{"formula": "ZrTa4H5", "sg": "Cccm, #66", "case": "element: H", "xc": "a learned potential, harmonic, at constant volume, on a structure that the potential relaxed and DFT didn't", "harmonic heat capacity at 298 K by a learned potential [J/(mol K)]": 128}
{"formula": "Ca3Y6Cu5Si5", "sg": "P-6m2, #187", "case": "element: Ca", "xc": "a learned potential, harmonic, at constant volume, on a structure that the potential relaxed and DFT didn't", "harmonic heat capacity at 298 K by a learned potential [J/(mol K)]": 443}
{"formula": "ThTi2N4", "sg": "Pbcn, #60", "xc": "PET-MAD, harmonic, at constant volume, on a structure that the potential relaxed and DFT didn't", "harmonic heat capacity at 298 K by a learned potential [J/(mol K)]": 130.9}
{"formula": "Hf6RuSn2", "sg": "P-62m, #189", "case": "element: Sn", "xc": "a learned potential, harmonic, at constant volume, on a structure that the potential relaxed and DFT didn't", "harmonic heat capacity at 298 K by a learned potential [J/(mol K)]": 217.8}
{"formula": "CsRb2KS4", "sg": "Pmm2, #25", "xc": "a learned potential, harmonic, at constant volume, on a structure that the potential relaxed and DFT didn't", "harmonic heat capacity at 298 K by a learned potential [J/(mol K)]": 189.6}
{"formula": "LiAlSi3O8", "sg": "Pc, #7", "case": "element: Li", "xc": "a learned potential, harmonic, at constant volume, on a structure that the potential relaxed and DFT didn't", "harmonic heat capacity at 298 K by a learned potential [J/(mol K)]": 199}
{"formula": "KNa2B3O6", "sg": "C2/c, #15", "case": "element: Na", "xc": "a learned potential, harmonic, at constant volume, on a structure that the potential relaxed and DFT didn't", "harmonic heat capacity at 298 K by a learned potential [J/(mol K)]": 193}
{"formula": "KNaSe", "sg": "P4/nmm, #129", "case": "element: K", "xc": "a learned potential, harmonic, at constant volume, on a structure that the potential relaxed and DFT didn't", "harmonic heat capacity at 298 K by a learned potential [J/(mol K)]": 72.3}